Computed values

Q: What does r²SCAN give for the 99Ru Mössbauer spectrum of Ru2Sb3As (space group Pm)?
A: The average isomer shift relative to Ru metal is -0.53 mm/s.

Task: estimate the r²SCAN result for the Mössbauer signal from 99Ru nuclei in Nb2Ru3Ga (space group P4/mmm, No. 123).
Answer: average isomer shift relative to Ru metal -0.19 mm/s

Task: estimate the r²SCAN result for the 99Ru Mössbauer spectrum of Ti2Ru3Ga (space group P-3m1).
Answer: average isomer shift relative to Ru metal -0.23 mm/s

Task: estimate the r²SCAN result for the Mössbauer signal from 99Ru nuclei in Y3Ru3Ga (space group Cmcm, No. 63).
Answer: average isomer shift relative to Ru metal 0.14 mm/s